Calculated properties

Task: estimate the r²SCAN+rVV10 result for Sb(0001) on N-ended Ta2N(11−21) (ε-Fe2N structure).
Answer: interfacial cleavage energy 0.72 J/m², equilibrium contact angle 0 ° and interface spacing 1.99 Å

Task: estimate the r²SCAN result for B34Co57P9 glass (remark: a learned potential made the glass).
Answer: density (d) 7.425 g/cm^3, mean coordination number ⟨r⟩ 11.1, mean bond length ⟨d⟩ 2.297 Å and ΔE_f -0.091 eV per atom

Q: What does r²SCAN give for Cu substituting for Ni in L12 Ni3Sn (Pm-3m) (1 in 24)?
A: The N(E) within ~0.4 eV of E_F is 0.651 states/eV per atom.

Q: What does r²SCAN give for Al0.54Ta0.46O1.96 glass (remark: a learned potential made the glass)?
A: The static relative permittivity is 12.046.

Q: What does r²SCAN give for YZrIn6 (P4/mmm)?
A: The bulk elastic modulus is 70 GPa.

Task: estimate the TASK result for Y2Mo2O7 (Fd-3m) (under biaxial strain of +2% in the (001) plane).
Answer: N(E) within ~0.4 eV of E_F 0.211 states/eV per atom, spin polarization near the Fermi level 100 % and maximum spin magnetic moment on a single atom 1.896 μ_B

Task: estimate the r²SCAN result for Ca5Ge4 (C2/m).
Answer: mean net atomic charge of Ca from Bader analysis 1.32 e and mean net atomic charge of Ge from Bader analysis -1.65 e

Task: estimate the r²SCAN result for ErCoIn5 (P4/mmm).
Answer: Im ε_inter at ħω = 0.5 eV 38, Im ε_inter at ħω = 0.75 eV 35, Im ε_inter at ħω = 1 eV 29, Im ε_inter at ħω = 1.25 eV 27, Im ε_inter at ħω = 1.5 eV 26 and Im ε_inter at ħω = 2 eV 37